DFT results

Calculations on the Rb-Tl-Bi compound Rb₂TlBi (P2₁/m, No. 11) with r2SCAN+rVV10 shifted to the HSE06 gap yield a static refractive index n(0) of 3.42, a high-frequency relative permittivity of 11.7, an index of refraction at 589 nm of 3.13, a long-wavelength Δn of 1.284, a birefringence Δn at 589 nm of 2.173 and a photon energy hν at the 1 per micron onset of direct absorption of 0.63 eV.

With SevenNet-l3i5+D3(BJ) (machine-learned potential), we obtain for tetrachloroplumbane (PbCl₄) (I4̄2m, No. 121) an E_form of -0.7 eV atom⁻¹.